Calculated properties

| crystal | symmetry | theory | bulk modulus [GPa] |
|---|---|---|---|
| Na₅PS | P4/mmm, No. 123 | PET-OMat-S (machine-learned potential) | 27 |
| Li₄TaO₅ | I4/m, No. 87 | PBEsol | 94 |